Calculated properties

[r2SCAN] intermetallic CaLa₃Pt₂ (Pmc2₁): energy released on N₂ uptake = 5.88 eV per molecule, gravimetric N₂ uptake in the first step = 0.7 %